{"formula": "MoTeSe", "sg": "P63mc, no. 186", "xc": "r²SCAN+rVV10", "effective mass of holes in the a–b plane [mₑ]": 0.95, "m_h* along c [mₑ]": 1.7}
{"formula": "Sr3Th2ZrP6", "sg": "C2/m, no. 12", "xc": "r²SCAN+rVV10", "hole effective mass along the a axis [mₑ]": 0.39, "b-axis hole effective mass [mₑ]": 0.39, "effective hole mass along the ab-plane normal [mₑ]": 0.75}
{"formula": "LiAgHfSe3", "sg": "P21/m, no. 11", "xc": "r2SCAN meta-GGA", "b-axis hole effective mass [mₑ]": 0.28, "hole effective mass m_h* at 12° to the [101] axis [mₑ]": 1.5, "hole effective mass m_h* at 5° to the [10−1] axis [mₑ]": 8.7}
{"formula": "La2NiRuO6", "sg": "R-3, no. 148", "xc": "r²SCAN+U", "effective mass of holes in the a–b plane [mₑ]": 14, "m_h* along c [mₑ]": 4.0}
{"formula": "Li3BaCrN3", "sg": "R-3, no. 148", "xc": "r2SCAN meta-GGA", "effective mass of holes in the a–b plane [mₑ]": 2.5, "m_h* along c [mₑ]": 2.8}
{"formula": "Cs2AuH5", "sg": "I4mm", "xc": "r2SCAN meta-GGA", "effective mass of holes in the a–b plane [mₑ]": 1.2, "m_h* along c [mₑ]": 34}
{"formula": "Cs2MnICl6", "sg": "I4/mmm", "xc": "r²SCAN+U+rVV10", "effective mass of holes in the a–b plane [mₑ]": 0.80, "m_h* along c [mₑ]": 32}
{"formula": "Ba8AsP3Cl4", "sg": "R-3m", "xc": "r²SCAN+rVV10", "effective mass of holes in the a–b plane [mₑ]": 3.1, "m_h* along c [mₑ]": 11}